[r2SCAN] Mg4Rh2SnSi [P-6m2]: real part of the dielectric function at 633 nm = -1.2, dielectric loss factor ε″ at 633 nm wavelength = 16